crystal, symmetry, method, result
Sr2Pt4SnSb3, #115, r2SCAN, mean Bader basin volume (Sr) 19.1 Å³; mean Bader basin volume (Pt) 25.9 Å³; mean Bader basin volume (Sn) 21.3 Å³; mean Bader basin volume (Sb) 23.0 Å³
BaLa2PdO5, #127, r2SCAN, mean Bader basin volume (Ba) 23.8 Å³; mean Bader basin volume (La) 17.3 Å³; mean Bader basin volume (Pd) 16.9 Å³; mean Bader basin volume (O) 13.1 Å³